{"compound": "δ-tantalum nitride", "space_group": "Fm-3m", "system": "dilute substitutional Ti impurity at the Ta site (Ti_Ta)", "method": "r2SCAN", "heat of solution at saturation [eV]": -0.44, "change of volume [Å³ per solute atom]": -3.4}
{"compound": "1T-vanadium disulfide", "system": "nickel dissolved at low concentration", "method": "r²SCAN+rVV10", "remark": "it replaces V", "heat of solution at saturation [eV]": 0.54, "change of volume [Å³ per solute atom]": 0.2, "solute moment [μB]": 0.3}
{"compound": "La2Zn6Ge3", "space_group": "P-62m", "system": "dilute P solute", "method": "r2SCAN", "remark": "it replaces Ge", "heat of solution at saturation [eV]": 0.77, "change of volume [Å³ per solute atom]": -3.4}
{"compound": "Ti3TaN4", "space_group": "Pm-3m", "system": "dilute Si solute", "method": "r2SCAN", "remark": "it replaces Ta", "heat of solution at saturation [eV]": 2.07, "change of volume [Å³ per solute atom]": -6.4}
{"compound": "Cu3Ti-type Cu3Sn", "system": "silver dissolved at low concentration", "method": "r2SCAN", "remark": "it replaces Sn", "heat of solution at saturation [eV]": 0.27, "change of volume [Å³ per solute atom]": -4.3}
{"compound": "B1 zirconium nitride", "system": "selenium dissolved at low concentration", "method": "r2SCAN", "remark": "it replaces N", "heat of solution at saturation [eV]": 3.66, "change of volume [Å³ per solute atom]": 15.9, "strongest binding with a neighbouring vacancy [eV]": 1.61}
{"compound": "Co3Ga2Ge", "space_group": "Cmmm", "system": "dilute Rh solute", "method": "r2SCAN", "remark": "it replaces Co", "heat of solution at saturation [eV]": 0.27, "change of volume [Å³ per solute atom]": 5.1}
{"compound": "Sc2Rh5ZnB2", "space_group": "P4/mbm", "system": "niobium dissolved at low concentration", "method": "r2SCAN", "remark": "it replaces Sc", "heat of solution at saturation [eV]": -0.13, "change of volume [Å³ per solute atom]": -0.9}
{"compound": "Ti2Ge3Si", "space_group": "Pmma", "system": "dilute substitutional B impurity at the Si site (B_Si)", "method": "r2SCAN", "heat of solution at saturation [eV]": 2.07, "change of volume [Å³ per solute atom]": -8.4}
{"compound": "D03 FeCo3", "system": "manganese dissolved at low concentration", "method": "r2SCAN", "remark": "it replaces Co", "heat of solution at saturation [eV]": -0.04, "change of volume [Å³ per solute atom]": 2.3, "solute moment [μB]": 3.4}
{"compound": "D022 titanium trialuminide", "space_group": "I4/mmm", "system": "lanthanum dissolved at low concentration", "method": "r2SCAN", "remark": "it replaces Ti", "heat of solution at saturation [eV]": 3.10, "change of volume [Å³ per solute atom]": 24.0}
{"compound": "SrNiGe3", "space_group": "I4mm", "system": "dilute Zr solute", "method": "r2SCAN", "remark": "it replaces Sr", "heat of solution at saturation [eV]": 1.62, "change of volume [Å³ per solute atom]": -9.6}